First-principles data

Formula & System & Functional & Remark & Result \\
\hline
amorphous WO3 & interstitial Cl & HSE06 & this method missed its lab check; a learned potential made the glass; only 3 of 6 sites gave a value & σ of the vertical level E − EV over sites, q = -1 → 0 0.08 eV \\
a-ZrO2 & As incorporated on the O site (As_O) & HSE06 & this method missed its lab check; a learned potential made the glass & σ of the vertical level E − EV over sites, q = 0 → +1 0.07 eV; σ of the vertical level E − EV over sites, q = 0 → -1 0.13 eV; σ of the vertical level E − EV over sites, q = -1 → 0 0.54 eV \\
amorphous La2Hf2O7 & S on O's site & HSE06 & this method missed its lab check; a learned potential made the glass; often inside a band & σ of the vertical level E − EV over sites, q = +1 → +2 0.35 eV \\
amorphous InGaZnO4 & O vacancy & HSE06 & this method missed its lab check; a learned potential made the glass; only 4 of 12 sites gave a value & σ of the vertical level E − EV over sites, q = +1 → +2 0.31 eV \\
amorphous Al2SiO5 & La on Al's site & HSE06 & this method missed its lab check; a learned potential made the glass; HSE06 spreads holes too much in silica & σ of the vertical level E − EV over sites, q = +1 → 0 0.53 eV \\
a-Si3N4 & C incorporated on the Si site (C_Si) & HSE06 & this method missed its lab check in oxides; a learned potential made the glass; only 2 of 6 sites gave a value & σ of the vertical level E − EV over sites, q = 0 → -1 0.66 eV; σ of the vertical level E − EV over sites, q = -1 → -2 0.01 eV \\
a-Al3NO3 & holes trapped by the film itself & HSE06 & this method missed its lab check in oxides; a learned potential made the glass & σ of the vertical level E − EV over sites, q = +1 → 0 0.63 eV \\
a-CaMgSi2O6 & Cr incorporated on the Mg site (Cr_Mg) & HSE06 & this method missed its lab check; a learned potential made the glass; HSE06 spreads holes too much in silica; only 3 of 6 sites gave a value; often inside a band & σ of the vertical level E − EV over sites, q = +1 → +2 0.26 eV \\
a-HfO2 & Ru incorporated on the Hf site (Ru_Hf) & HSE06 & this method missed its lab check; a learned potential made the glass; only 3 of 6 sites gave a value & σ of the vertical level E − EV over sites, q = +1 → +2 0.29 eV \\
amorphous Nb2O5 & interstitial Cu & HSE06 & this method missed its lab check; a learned potential made the glass; often inside a band & σ of the vertical level E − EV over sites, q = +2 → +3 0.08 eV \\
a-Hf2Si2N2O5 & C incorporated on the O site (C_O) & HSE06 & this method missed its lab check in oxides; a learned potential made the glass & σ of the vertical level E − EV over sites, q = -2 → -1 0.25 eV \\
amorphous Y2O3 & electrons trapped by the film itself & HSE06 & this method missed its lab check; a learned potential made the glass; often inside a band & σ of the vertical level E − EV over sites, q = -1 → -2 0.14 eV \\